GGA-PBEsol predicts that MgCdHg2Te4 [P4mm, tetragonal] has a unit cell volume of 217.2 Å³, a number of formula units Z of 1 and a volume per atom of 27.15 Å³.
r²SCAN predicts that Y5ScAl3 [P-62m, hexagonal] has a unit cell volume of 464.8 Å³ and a number of atoms in the cell of 18.
GGA-PBEsol predicts that GeSSe [Cc, monoclinic] has a unit cell volume (12 atoms) of 301.6 Å³ and a volume per atom of 25.13 Å³.
SevenNet-0 (machine-learned potential) predicts that BaSrZrTaO6 [P4/nmm, tetragonal] has a unit cell volume of 288.5 Å³ and a number of formula units Z of 2.
LDA gives GeSbSe3 [R-3, rhombohedral] a unit cell volume (hexagonal axes) of 756.0 Å³ and a number of formula units Z of 6.
r²SCAN predicts that MnFe2Ni3 [P4/nmm, tetragonal] (remark: doubtful: it relaxed to a cell whose proportions differ from the given one's by over 8%) has a unit cell volume of 139.6 Å³ and a number of atoms in the cell of 12.
r2SCAN+U predicts that Sr2FeO3Cl [P4/nmm, tetragonal] has a unit cell volume of 222.2 Å³, a number of formula units Z of 2 and a volume per atom of 15.87 Å³.
GGA-PBEsol gives YF3 [P-3m1, trigonal] a unit cell volume of 57.50 Å³ and a number of formula units Z of 1.